DFT results

* rutile SnO₂: LDA volume of the conventional unit cell (6 atoms) 70.50 Å³
* KNbWO₆ (#46): r²SCAN volume of the conventional unit cell (Z = 4) 562.7 Å³
* Hf₄ZnGa (#97): PET-MAD-S 1.6 (machine-learned potential) volume of the conventional unit cell (12 atoms) 233.1 Å³
* InAlN₂ (#160): MS2 volume of the conventional unit cell (hexagonal axes) 154.6 Å³, number of formula units Z 3, volume per atom 12.89 Å³
* HfNCl (#59): rev-vdW-DF2 (remark: doubtful: two programs disagree under rev-vdW-DF2) volume of the conventional unit cell 115.4 Å³, number of atoms in the cell 6
* hexagonal VB₂: vdW-DF-cx volume of the conventional unit cell 23.28 Å³, number of atoms in the cell 3, volume per atom 7.760 Å³
* HfSi₃C₂Ge₂ (#156): rVV10 volume of the conventional unit cell (8 atoms) 124.4 Å³
* chalcopyrite LiGaSe₂: r²SCAN+rVV10 volume of the conventional unit cell (16 atoms) 367.5 Å³